r2SCAN meta-GGA predicts that MgMnB₄ (space group Cmmm, #65) has a largest spin-wave velocity of 58 km s⁻¹.